Simulation summary

- Ni5RuSc6 (space group Cmmm), (010) facet: RPBE RPBE ΔE_ads(*H) -0.65 eV
- orthorhombic SeSn (space group Pnma), Tm incorporated on the Sn sublattice, Δμ at the growth limit of lowest defect ΔHf: r²SCAN+rVV10 with HSE06 band edges (remark: further charges may be stable) defect formation energy at the valence band maximum (q = +1) 0.52 eV, defect formation energy at the valence band maximum (q = 0) 1.55 eV